First-principles data

DFT (PBE) gives ZnAl4 (R-3m, No. 166) a volume of the conventional unit cell (hexagonal axes, Z = 3) of 243.8 Å³.
r2SCAN+rVV10 gives CuTeSeBr (P2_12_12_1, No. 19) a volume of the unit cell (Z = 4) of 445.9 Å³.
PET-MAD-S 1.6 (machine-learned potential) predicts that rhombohedral perovskite LaCoO3 has a volume of the unit cell (hexagonal axes, 30 atoms) of 329.7 Å³ and a volume per atom of 10.99 Å³.
DFT-LDA predicts that AlN (P4_2/mnm, No. 136) has a volume of the conventional unit cell of 85.63 Å³, a number of formula units Z of 4 and a volume per atom of 10.70 Å³.
r2SCAN meta-GGA predicts that K2PbMo2O8 (R-3m, No. 166) has a cell volume (hexagonal axes, Z = 3) of 650.0 Å³.
r2SCAN+rVV10 predicts that Sr2ZrHfO6 (Fm-3m, No. 225) has a volume of the unit cell (40 atoms) of 558.6 Å³.
r2SCAN+rVV10 predicts that K2PtAs2 (Cmcm, No. 63) has a unit cell volume of 545.8 Å³ and a number of atoms in the cell of 20.
r2SCAN+rVV10 predicts that K3SrPd (P-3m1, No. 164) has a unit-cell volume of 559.0 Å³ and a number of formula units Z of 2.
DFT-LDA gives CaZn2AsBi (P3m1, No. 156) a unit cell volume of 113.3 Å³ and a number of atoms in the cell of 5.
DFT (PBE) gives matlockite-type BaFCl a unit-cell volume (Z = 2) of 143.9 Å³.
r2SCAN meta-GGA predicts that Ni3TeO6-type Mn2FeWO6 has a unit cell volume (hexagonal axes, 30 atoms) of 330.3 Å³.
r2SCAN meta-GGA predicts that Ca2Pt7AlP3 (I-4m2) has a unit cell volume of 433.7 Å³ and a number of atoms in the cell of 26.